Calculated properties

With DFT-PBE, we obtain for Hf$_3$ZrN$_4$ (space group Pm$\bar{3}$m, no. 221) a conventional cell volume of 94.18 Å³ and a number of formula units Z of 1.
Calculations on GeSi$_8$C (space group R3m, no. 160) with DFT-r2SCAN yield a cell volume (hexagonal axes) of 552.8 Å³, a number of formula units Z of 3 and a volume per atom of 18.43 Å³.
Calculations on InAl$_4$BAs$_6$ (space group P3m1, no. 156) with DFT-PBEsol yield a cell volume (Z = 1) of 267.0 Å³.
With GFN1-xTB (tight binding), we obtain for CoIrNi$_2$Si$_8$ (space group R$\bar{3}$m, no. 166) a conventional cell volume (hexagonal axes) of 537.7 Å³ and a number of atoms in the cell of 36.